Compound, Symmetry, System, Functional, Remark, Result, observed
MnWO7Se, "P21/c, #14", -, r2SCAN+U+rVV10, -, heat of formation -1.61 eV atom⁻¹, -
Fe5B2, "Cmmm, #65", -, DFT-r2SCAN, -, mean atomic volume 9.7 Å³/atom, -
Ba3Na3AsSb2, "P-62m, #189", "(10-10)-oriented surface, 21.6 Å film", DFT-PBEsol, -, valence band maximum below the vacuum level 2.84 eV, -
NaPO3NH3, P63, O vacancy, r2SCAN with HSE06 band edges, further charges may be stable, emission linewidth at 300 K for electron capture by the +1 charge state 1.00 eV, -
Zn2AgIr, "P4/mmm, #123", -, DFT-r2SCAN, -, absorption cross section per unit volume of a small sphere in water from 400 to 700 nm 20 μm²/μm³; absorption cross section per unit volume of a small sphere in water from 700 to 1350 nm 7.2 μm²/μm³, -
CoGa6O, P21, -, DFT-r2SCAN, -, heat of formation -0.47 eV atom⁻¹, -
KSr3RhO6, R-3c, -, DFT-r2SCAN, -, "B/G 1.83; longitudinal sound velocity vL 5.39 km/s; transverse speed of sound 3.03 km/s; mean sound velocity vm 3.37 km/s; Debye temperature (ΘD) 409 K; κph,min 1.1 W m-1 K-1", -
Am2MnCuO6, "P21/c, #14", -, r2SCAN+U, -, bulk resistivity times mean free path along the axis where the product is largest 370 ×10⁻¹⁶ Ω m²; degree of spin polarization of the current 100 %, -
InMgAgF6, "P42nm, #102", -, DFT-HSE06, -, electronic part of the relative permittivity (εel) 2.23; refractive index 1.49; birefringence 0.028; normal-incidence reflectance below the band gap 0.039; electronic contribution to the polarizability 8.64 Å³ per formula unit, -
scheelite-type BiAsO4, -, -, DFT-r2SCAN, -, electronic part of the relative permittivity (εel) 4.97; vibrational part of the static dielectric constant 28.3; refractive index 2.23; birefringence 0.037; normal-incidence reflectance below the band gap 0.145; electronic contribution to the polarizability 10.3 Å³ per formula unit, "refractive index 2.2 (tetrarooseveltite, scheelite type, at 589 nm, mean index)"
NpLi4O5, "I4/m, #87", -, r2SCAN+U, -, magnetic moment 0.00 μ_B/atom, -
AuCa2, "Pnma, #62", -, DFT-r2SCAN, -, N(EF) 0.70 per eV per atom, -
RaFe2Se4, I4/m, -, r2SCAN+rVV10, -, VB1–VB2 splitting in the spin channel of the VBM 0.28 eV, -
K3B3O4(OH)4·2H2O, "Cmc21, #36", -, DFT-r2SCAN, -, effective mass of holes in the c direction 8.7 m_e, -
Al3CuNi2, "P4/mmm, #123", "(100)-oriented surface, a half layer of Ni2Cu termination above 3 Al", DFT-r2SCAN, -, work function φ 4.57 eV, -
GaNi2Mg3, "Fd-3m, #227", -, DFT-r2SCAN, -, per-axis rms displacement of Mg atoms from equilibrium at 298 K 0.091 Å; per-axis rms displacement of Ni atoms from equilibrium at 298 K 0.080 Å; per-axis rms displacement of Ga atoms from equilibrium at 298 K 0.079 Å, -
K2Zn(NH2)4, P-1, electrons, HSE06 + spin-orbit coupling, -, "S (300 K, doping 1e+18 cm⁻³) -391 μV/K; S (300 K, doping 1e+19 cm⁻³) -201 μV/K; S (300 K, doping 1e+20 cm⁻³) -63 μV/K", -
SrPt2Ga2, P4/nmm, -, DFT-r2SCAN, -, shortest Pt–Ga bond length 2.52 Å; shortest Sr–Pt bond length 3.33 Å, -
Ti2KBr6, "C2/m, #12", -, r2SCAN+U+rVV10, -, mean Bader basin volume V_Bader of K 22.1 Å³; mean Bader basin volume V_Bader of Ti 11.3 Å³; mean Bader basin volume V_Bader of Br 38.2 Å³, -
NiVC, "Pmma, #51", -, DFT-r2SCAN, -, mean atomic volume 9.5 Å³/atom, -
Ti3Y5N8, "R-3m, #166", +1.6% uniaxial strain along [1-100], PBEsol+DMFT, -, maximum PM-phase persistent d-shell moment 0.096 Bohr magnetons; maximum equal-time d-shell moment 1.366 Bohr magnetons; ratio of the quasiparticle effective mass to the band mass 1.132, -
Au2LuYBa2Te6, "C2/m, #12", -, DFT-PBEsol, -, reciprocal of the direction-averaged inverse hole effective mass 0.242 m_e, -
BaNa2SiSe4, "I-42m, #121", -, PET-OMat-S (machine-learned potential), -, shear modulus (VRH average) 8.15 GPa; Young's modulus (Voigt–Reuss–Hill average) 22.18 GPa; C11 50.44 GPa; C12 13.92 GPa; C13 17.69 GPa; C33 40.58 GPa, -
AgCdY2, "Fm-3m, #225", -, DFT-HSE06, -, "near-Fermi-level density of states (DOS, window half-width ≈ 0.4 eV) 0.599 states/eV per atom", -